Computed values

compound	symmetry	system	method	remark	result
CoGeIrO6	P-31c	-	r2SCAN+U	-	m_h (∥ ab) 2.5 mₑ; c-axis hole mass m_h,c 2.5 mₑ
wurtzite CuH	-	CB electrons	r2SCAN+SOC	The undoped crystal's own electrons and holes change the coefficient by 10 μV/K or more up to 10¹⁸ per cm³ at 600 K and up to 10¹⁹ at 900 K, and the second set's often at heavier doping and lower temperature too. Those values hang on the gap, and on giving electrons and holes the same relaxation time. r2SCAN usually makes a gap too narrow. HSE06 gives these bands a gap of 1.46 eV	Seebeck coefficient at 900 K and a carrier concentration of 1e+18 cm⁻³ -172 uV/K; Seebeck coefficient at 900 K and a carrier concentration of 1e+19 cm⁻³ -401 uV/K; Seebeck coefficient at 900 K and a carrier concentration of 1e+20 cm⁻³ -240 uV/K; Seebeck coefficient at 900 K and a carrier concentration of 1e+21 cm⁻³ -81 uV/K
BiRhSe	P2₁3	H interstitial	DD-RSH-CAM	-	donor level (+/0) above E_v 0.50 eV; donor level (+/0) below E_c 0.02 eV
Mg₁₆TcAs₇N₂₄	Pm	-	r2SCANh	-	theoretical E_g 1.69 eV
Sr₃Y₂O₆	I4/mmm	CB electrons	HSE06+SOC	-	Seebeck coefficient at 900 K and a carrier concentration of 1e+18 cm⁻³ -521 uV/K; Seebeck coefficient at 900 K and a carrier concentration of 1e+19 cm⁻³ -325 uV/K; Seebeck coefficient at 900 K and a carrier concentration of 1e+20 cm⁻³ -147 uV/K
Ti0.25Lu0.75B2	P6/mmm	random alloy	r²SCAN	-	E_f -0.81 eV per atom
Pd₂Ni	I4/mmm	+2% uniaxial deformation along [001]	EAM (force field)	-	mean atomic volume 13.8 Å³ per atom
SrO₄Br₂	Ccce	-	HSE06+D3	-	theoretical E_g 3.51 eV